DFT results

r²SCAN+rVV10 run on Mg3ZnSe4 [P-43m] finished: rms displacement along one axis at 298 K (Mg) = 0.122 Å, rms displacement along one axis at 298 K (Zn) = 0.124 Å, rms displacement along one axis at 298 K (Se) = 0.112 Å
r2SCAN run on orthorhombic MgZnNI [Pnma, no. 62] finished: rms displacement along one axis at 298 K (Mg) = 0.119 Å, rms displacement along one axis at 298 K (Zn) = 0.112 Å, rms displacement along one axis at 298 K (N) = 0.091 Å, rms displacement along one axis at 298 K (I) = 0.116 Å
r2SCAN run on rhombohedral YRhF₆ [R-3, no. 148] finished: rms displacement along one axis at 298 K (Y) = 0.096 Å, rms displacement along one axis at 298 K (Rh) = 0.084 Å, rms displacement along one axis at 298 K (F) = 0.131 Å
r2SCAN run on orthorhombic WMn₂B₄ [Immm, no. 71] finished: rms displacement along one axis at 298 K (W) = 0.045 Å, rms displacement along one axis at 298 K (Mn) = 0.052 Å, rms displacement along one axis at 298 K (B) = 0.060 Å
r²SCAN+rVV10 run on 1T-tantalum carbosulfide finished: rms displacement along one axis at 298 K (Ta) = 0.065 Å, rms displacement along one axis at 298 K (C) = 0.070 Å, rms displacement along one axis at 298 K (S) = 0.071 Å
r²SCAN+U run on orthorhombic MnGa₂WO₈ [Cmmm, no. 65] finished: rms displacement along one axis at 298 K (Mn) = 0.056 Å, rms displacement along one axis at 298 K (Ga) = 0.072 Å, rms displacement along one axis at 298 K (W) = 0.061 Å, rms displacement along one axis at 298 K (O) = 0.070 Å